According to r2SCAN meta-GGA, H3RbSi in P21/m, #11 has an electron occupation of the 4p subshell per rubidium atom of 6.0, a normalized first moment of the occupied Rb 4p projected density of states about the VBM of -11.31 eV, an electron occupation of the 3p subshell per silicon atom of 2.9, a normalized first moment of the occupied Si 3p projected density of states about the VBM of -2.63 eV, an electron occupation of the 1s subshell per hydrogen atom of 1.2 and a normalized first moment of the occupied H 1s projected density of states about the VBM of -4.81 eV.
At the r2SCAN meta-GGA level, O5SbV in C2/c, #15 shows an electron occupation of the 3d subshell per vanadium atom of 2.9, a normalized first moment of the occupied V 3d projected density of states about the VBM of -3.38 eV, an electron occupation of the 5s subshell per antimony atom of 0.6, a normalized first moment of the occupied Sb 5s projected density of states about the VBM of -8.12 eV, an electron occupation of the 5p subshell per antimony atom of 1.0 and a normalized first moment of the occupied Sb 5p projected density of states about the VBM of -4.80 eV.
According to r2SCAN+rVV10, C14H8Cl2O2 in P2/c, #13 has an electron occupation of the 2p subshell per carbon atom of 2.7, a normalized first moment of the occupied C 2p projected density of states about the VBM of -4.98 eV, an electron occupation of the 1s subshell per hydrogen atom of 0.7, a normalized first moment of the occupied H 1s projected density of states about the VBM of -5.85 eV, an electron occupation of the 2p subshell per oxygen atom of 4.6 and a normalized first moment of the occupied O 2p projected density of states about the VBM of -3.68 eV.
According to r2SCAN+rVV10, CrMnTe3 in R-3, #148 has an electron occupation of the 3d subshell per manganese atom of 5.4, a centre of gravity of the occupied Mn 3d states with respect to the Fermi energy of -3.57 eV, an electron occupation of the 3d subshell per chromium atom of 4.9, a centre of gravity of the occupied Cr 3d states with respect to the Fermi energy of -2.24 eV, an electron occupation of the 5s subshell per tellurium atom of 1.8 and a centre of gravity of the occupied Te 5s states with respect to the Fermi energy of -11.31 eV.
At the r2SCAN meta-GGA level, Ca3RhGa3 in C2/m shows an electron occupation of the 4d subshell per rhodium atom of 8.6, a centre of gravity of the occupied Rh 4d states with respect to the Fermi energy of -2.31 eV, an electron occupation of the 4s subshell per gallium atom of 1.4, a centre of gravity of the occupied Ga 4s states with respect to the Fermi energy of -6.18 eV, an electron occupation of the 4p subshell per gallium atom of 2.7 and a centre of gravity of the occupied Ga 4p states with respect to the Fermi energy of -1.88 eV.
According to r2SCAN meta-GGA, Bi3O4Cl in C2/c has an electron occupation of the 3p subshell per chlorine atom of 5.6 and a normalized first moment of the occupied Cl 3p projected density of states about the VBM of -1.94 eV.
According to r2SCAN+U+rVV10, Tl4CrBr6 in P4/mnc has an electron occupation of the 6s subshell per thallium atom of 1.9, a normalized first moment of the occupied Tl 6s projected density of states about the VBM of -4.47 eV, an electron occupation of the 6p subshell per thallium atom of 0.9, an electron occupation of the 3d subshell per chromium atom of 4.6, a normalized first moment of the occupied Cr 3d projected density of states about the VBM of -1.88 eV and an electron occupation of the 4p subshell per bromine atom of 5.4.
According to r2SCAN+U, CrNa3O8P2 in C2/m, #12 has an electron occupation of the 3d subshell per chromium atom of 4.0, a normalized first moment of the occupied Cr 3d projected density of states about the VBM of -2.23 eV, an electron occupation of the 3p subshell per phosphorus atom of 1.1, a normalized first moment of the occupied P 3p projected density of states about the VBM of -5.49 eV, an electron occupation of the 2p subshell per oxygen atom of 5.1 and a normalized first moment of the occupied O 2p projected density of states about the VBM of -3.23 eV.
According to r2SCAN meta-GGA, IrO3Sr in C2/c, #15 has an electron occupation of the 5d subshell per iridium atom of 6.7, a centre of gravity of the occupied Ir 5d states with respect to the Fermi energy of -3.77 eV, an electron occupation of the 2p subshell per oxygen atom of 5.0 and a centre of gravity of the occupied O 2p states with respect to the Fermi energy of -4.27 eV.
At the r2SCAN meta-GGA level, AsLaPt in P63/mmc, #194 shows an electron occupation of the 5d subshell per lanthanum atom of 2.0, a centre of gravity of the occupied La 5d states with respect to the Fermi energy of -3.31 eV, an electron occupation of the 4f subshell per lanthanum atom of 0.2, a centre of gravity of the occupied La 4f states with respect to the Fermi energy of -2.28 eV, an electron occupation of the 5d subshell per platinum atom of 9.0 and a centre of gravity of the occupied Pt 5d states with respect to the Fermi energy of -3.69 eV.
At the r2SCAN+rVV10 level, Ba5In4Po4S7 in Imm2, #44 shows an electron occupation of the 5p subshell per barium atom of 6.0, a normalized first moment of the occupied Ba 5p projected density of states about the VBM of -12.91 eV, an electron occupation of the 5s subshell per indium atom of 1.0, a normalized first moment of the occupied In 5s projected density of states about the VBM of -6.15 eV, an electron occupation of the 5p subshell per indium atom of 1.7 and an electron occupation of the 6p subshell per polonium atom of 4.6.
At the r2SCAN meta-GGA level, Ac2MgYb in Fm-3m, #225 shows an electron occupation of the 5f subshell per actinium atom of 0.2 and a centre of gravity of the occupied Ac 5f states with respect to the Fermi energy of -0.85 eV.
At the r2SCAN+U level, O2SnV in C2/m, #12 shows an electron occupation of the 5s subshell per tin atom of 1.5, a centre of gravity of the occupied Sn 5s states with respect to the Fermi energy of -6.65 eV, an electron occupation of the 5p subshell per tin atom of 1.8, a centre of gravity of the occupied Sn 5p states with respect to the Fermi energy of -4.65 eV, an electron occupation of the 3d subshell per vanadium atom of 3.1 and a centre of gravity of the occupied V 3d states with respect to the Fermi energy of -2.87 eV.
At the r2SCAN meta-GGA level, Cu4PdSb in F-43m, #216 shows an electron occupation of the 4d subshell per palladium atom of 9.5, a centre of gravity of the occupied Pd 4d states with respect to the Fermi energy of -2.67 eV, an electron occupation of the 3d subshell per copper atom of 9.8, a centre of gravity of the occupied Cu 3d states with respect to the Fermi energy of -2.89 eV, an electron occupation of the 5s subshell per antimony atom of 1.7 and a centre of gravity of the occupied Sb 5s states with respect to the Fermi energy of -9.43 eV.
According to r2SCAN meta-GGA, B3NO10Pb3 in Pnma, #62 has an electron occupation of the 2p subshell per nitrogen atom of 1.8, a normalized first moment of the occupied N 2p projected density of states about the VBM of -7.96 eV, an electron occupation of the 2p subshell per oxygen atom of 4.8 and a normalized first moment of the occupied O 2p projected density of states about the VBM of -3.13 eV.
According to r2SCAN meta-GGA, Au4Ge3PdSr2 in P-4m2, #115 has an electron occupation of the 4d subshell per palladium atom of 9.5, a centre of gravity of the occupied Pd 4d states with respect to the Fermi energy of -2.22 eV, an electron occupation of the 5d subshell per gold atom of 9.6, a centre of gravity of the occupied Au 5d states with respect to the Fermi energy of -4.98 eV, an electron occupation of the 4s subshell per germanium atom of 1.7 and a centre of gravity of the occupied Ge 4s states with respect to the Fermi energy of -8.60 eV.